crystal	space group	functional	net moment [μB per atom]
Ac3BiS3	#161	r²SCAN+rVV10	0.00
Zn5OS4	#82	r²SCAN+rVV10	0.00
Ti3NbMn2	#123	DFT (r2SCAN)	0.15
Zr10Sn3Bi3	#189	r²SCAN+rVV10	0.00